Simulation summary

[r²SCAN] HgCd₂ZnTe₄ [P4̄2m]: unit cell volume = 268.3 Å³, number of atoms in the cell = 8, volume per atom = 33.53 Å³
[GGA-PBEsol] PbIr₂Ca₂ [Immm]: unit cell volume (Z = 2) = 223.4 Å³